MgCrN2 (R-3m)
functional: GGA-PBEsol
cell volume V (hexagonal axes, 12 atoms): 106.0 Å³

SrCaCoMoO6 (P4/n)
functional: r²SCAN
unit cell volume: 237.4 Å³
number of atoms in the cell: 20

tetragonal MgHfPd2 (P4/mmm)
functional: rVV10
unit cell volume: 71.75 Å³
number of formula units Z: 1
volume per atom: 17.94 Å³

rhombohedral In2Al5Sb4As3 (R3m)
functional: HSE06
unit cell volume (hexagonal axes): 1180 Å³
number of formula units Z: 3

cubic IrAl2 (Fm-3m)
functional: SevenNet-0 (machine-learned potential)
cell volume (Z = 4): 208.8 Å³
volume per atom: 17.40 Å³

monoclinic MgSi16O32 (P2/m)
functional: r²SCAN
volume of the unit cell: 827.1 Å³
number of atoms in the cell: 49

orthorhombic MnHfO3 (Ibca)
functional: r²SCAN+U
unit cell volume: 993.6 Å³
number of atoms in the cell: 80
volume per atom: 12.42 Å³

Y2PtAg3 (Pmm2)
functional: r²SCAN
unit cell volume: 130.1 Å³
number of atoms in the cell: 6

orthorhombic Li2CdSiO4 (C222_1)
functional: GGA-PBE
unit cell volume: 386.9 Å³
number of formula units Z: 4

C15 TiCr2
functional: r²SCAN
conventional cell volume: 315.7 Å³
number of formula units Z: 8

orthorhombic Zn2VO4 (Imma)
functional: r²SCAN
cell volume: 295.1 Å³
number of formula units Z: 4

B2 RuAl (Pm-3m)
functional: GGA-PBEsol
unit cell volume (Z = 1): 26.34 Å³

rhombohedral AlBN2 (R3m)
functional: GGA-PBEsol
unit cell volume (hexagonal axes, Z = 6): 196.0 Å³
volume per atom: 8.167 Å³

tetragonal V3Re (P4/mmm)
functional: r²SCAN
cell volume (Z = 1): 53.89 Å³

rhombohedral Ba2MgV2O8 (R-3m)
functional: r²SCAN
volume of the unit cell (hexagonal axes, Z = 3): 568.9 Å³

rhombohedral CuAl2Ga3O8 (R3m)
functional: r²SCAN
volume of the unit cell (hexagonal axes): 414.5 Å³
number of formula units Z: 3
volume per atom: 9.869 Å³